DFT results

RuOs2 (Cmcm), dilute Cu solute
functional: r2SCAN
heat of solution of Cu: 1.17 eV
heat of solution of Cu at saturation: 1.17 eV
change of volume by one atom of Cu: -1.4 Å³
excess of the heat at saturation over that from the element: 0.00 eV